Formula & Symmetry & Theory & Result \\
\hline
Cs$_{2}$CuVSe$_{4}$ & Fddd & r2SCAN+rVV10 & EFG tensor eigenvalue V$_{zz}$ for Se -7.21 ×10²¹ V/m²; η$_{Q}$(Se) 0.77 \\
LaCo3Zn2 & P6/mmm & r2SCAN & EFG tensor eigenvalue V$_{zz}$ for La -3.19 ×10²¹ V/m²; η$_{Q}$(La) 0.00; absolute value of the nuclear quadrupole coupling constant of lanthanum 15.9 MHz; La NQR frequency ν$_{NQR}$ (highest line) 3.40 MHz; EFG tensor eigenvalue V$_{zz}$ for Co -2.00 ×10²¹ V/m²; η$_{Q}$(Co) 0.30 \\
LaYTe6 & Amm2 & r2SCAN+rVV10 & EFG tensor eigenvalue V$_{zz}$ for La 1.65 ×10²¹ V/m²; η$_{Q}$(La) 0.05; absolute value of the nuclear quadrupole coupling constant of lanthanum 8.22 MHz; La NQR frequency ν$_{NQR}$ (highest line) 1.76 MHz; EFG tensor eigenvalue V$_{zz}$ for Y -0.24 ×10²¹ V/m²; η$_{Q}$(Y) 0.59 \\
ScPt2 & I41/amd & r2SCAN & EFG tensor eigenvalue V$_{zz}$ for Sc -1.31 ×10²¹ V/m²; η$_{Q}$(Sc) 0.30; absolute value of the nuclear quadrupole coupling constant of scandium 6.95 MHz; Sc NQR frequency ν$_{NQR}$ (highest line) 1.48 MHz \\
MgNb$_{4}$Ir$_{5}$ & P4/mmm & r2SCAN & EFG tensor eigenvalue V$_{zz}$ for Mg -0.02 ×10²¹ V/m² \\
BiRhTe & Pmn2$_{1}$ & r2SCAN & EFG tensor eigenvalue V$_{zz}$ for Bi 70.0 ×10²¹ V/m²; η$_{Q}$(Bi) 0.19; absolute value of the nuclear quadrupole coupling constant of bismuth 714 MHz; Bi NQR frequency ν$_{NQR}$ (highest line) 119 MHz; EFG tensor eigenvalue V$_{zz}$ for Rh -1.50 ×10²¹ V/m²; η$_{Q}$(Rh) 0.35 \\
RbLiRuCl$_{6}$ & P312 & r2SCAN+rVV10 & EFG tensor eigenvalue V$_{zz}$ for Rb -3.50 ×10²¹ V/m²; η$_{Q}$(Rb) 0.00; absolute value of the nuclear quadrupole coupling constant of rubidium 11.3 MHz; Rb NQR frequency ν$_{NQR}$ (highest line) 5.64 MHz; EFG tensor eigenvalue V$_{zz}$ for Li 0.018 ×10²¹ V/m²; η$_{Q}$(Li) 0.00 \\
Ba$_{2}$Eu$_{3}$Cu$_{2}$Mn$_{2}$O$_{12}$ & I4/mmm & r2SCAN+U & EFG tensor eigenvalue V$_{zz}$ for Ba 6.45 ×10²¹ V/m²; η$_{Q}$(Ba) 0.21; absolute value of the nuclear quadrupole coupling constant of barium 36.8 MHz; Ba NQR frequency ν$_{NQR}$ (highest line) 18.5 MHz; EFG tensor eigenvalue V$_{zz}$ for Cu -9.32 ×10²¹ V/m²; η$_{Q}$(Cu) 0.06 \\